Formula  Symmetry  Functional  Result
In2TeO6  P321  r2SCAN+rVV10  theoretical density 6.82 g cm⁻³; energy relative to competing phases -91 meV/atom; E_coh per atom 4.42 eV atom⁻¹
γ-molybdenum monocarbide  -  DFT-PBEsol  density of electronic states g(E) within roughly 0.2 eV on either side of the Fermi level 0.210 states/eV per atom; average electron speed at the Fermi level 5.746 10⁵ m/s; VRH shear modulus G 257.3 GPa; isotropic Young's modulus in the Voigt–Reuss–Hill (VRH) scheme 627.6 GPa; elastic constant C11 653.3 GPa; elastic constant C12 224.4 GPa